Computed values

We ran r2SCAN on As2O5 [P4_12_12, no. 92] (remark: signs depend on the cell's orientation) and found that its r41 is 0.42 pm/V.
When TaNbO5 [Cc, no. 9] is calculated with r2SCAN (remark: signs depend on the cell's orientation), the r11 is -17.4 pm/V, the r33 is 9.38 pm/V, the r42 is 8.33 pm/V, the r62 is -8.14 pm/V, the r23 is 4.69 pm/V and the r51 is 3.61 pm/V.
We ran r2SCAN on AlSiCN [P3m1, no. 156] (remark: signs depend on the cell's orientation) and found that its r33 is -1.39 pm/V, its r22 is 0.50 pm/V, its r13 is 0.31 pm/V and its r51 is 0.13 pm/V.
We ran r2SCAN on CsCd(NO2)3 [R3, no. 146] (remark: signs depend on the cell's orientation) and found that its r33 is 2.90 pm/V, its r11 is -0.84 pm/V, its r13 is 0.64 pm/V, its r41 is -0.51 pm/V, its r51 is 0.49 pm/V and its r22 is 0.41 pm/V.
We ran r²SCAN and r²SCAN+rVV10 on ordered ZrSe1.5S1.5 [Pm, no. 6] (remark: signs depend on the cell's orientation) and found that its r11 is 3.41 pm/V, its r51 is -0.61 pm/V, its r13 is -0.47 pm/V, its r31 is -0.42 pm/V, its r33 is -0.31 pm/V and its r53 is -0.29 pm/V.
We ran r2SCAN on Al2Se3 [Cc, no. 9] (remark: signs depend on the cell's orientation) and found that its r11 is 0.30 pm/V, its r31 is -0.23 pm/V, its r62 is -0.04 pm/V and its r21 is 0.04 pm/V.
We ran r2SCAN on γ-LiIO3 (remark: signs depend on the cell's orientation) and found that its r33 is 5.80 pm/V, its r51 is 4.70 pm/V, its r23 is 4.68 pm/V, its r42 is 3.97 pm/V and its r13 is 2.47 pm/V.
We ran r2SCAN on Ca4Al2Si2O11 [C2, no. 5] (remark: signs depend on the cell's orientation) and found that its r32 is 1.27 pm/V, its r43 is 0.84 pm/V, its r12 is -0.41 pm/V, its r61 is -0.29 pm/V, its r52 is -0.28 pm/V and its r22 is -0.20 pm/V.
We ran r²SCAN and r²SCAN+rVV10 on Ag2HgSiTeS3 [Cm] (remark: signs depend on the cell's orientation) and found that its r42 is 8.80 pm/V, its r11 is -7.03 pm/V, its r13 is -5.82 pm/V, its r51 is -5.13 pm/V, its r53 is -3.29 pm/V and its r23 is 3.14 pm/V.
We ran r²SCAN and r²SCAN+rVV10 on ordered SnSe0.75S0.25 [Pm, no. 6] (remark: signs depend on the cell's orientation) and found that its r33 is 3.93 pm/V, its r11 is -1.29 pm/V, its r62 is -0.90 pm/V, its r13 is 0.83 pm/V, its r21 is -0.78 pm/V and its r31 is 0.66 pm/V.